At the DFT (r2SCAN) level, Bi1 Cu4 Na2 O8 (P2/c) shows a volume of the conventional unit cell (Z = 2) of 375.0 Å³ and a volume per atom of 12.50 Å³.